formula  symmetry  functional  area-averaged γ of the equilibrium crystal shape (ECS) [J/m²]  surface area fraction of the dominant form on the equilibrium crystal shape [%]  flatness of the equilibrium crystal shape  Wulff shape elongation  sphericity of the Wulff shape  energy of formation of a 5 nm nanocrystal [eV per atom]  observed
Er3Zn4Si4  C2/m  r2SCAN meta-GGA  1.06  35  1.68  1.04  0.87  -0.377  -
hexagonal Au (gold)  P6_3/mmc  r2SCAN+rVV10  1.02  57  1  1.23  0.93  0.260  Au (fcc, Fm-3m): mean surface energy = 1.4 J/m²